Calculated properties

KCo2S2 (I4/mmm) / r²SCAN (remark: other calculations of this phase find no net moment) / magnetic moment 5.00 μB per formula unit
MnGeO3 (Pmma) / HSE (remark: not the ground state) / magnetic moment per formula unit 5.0 μB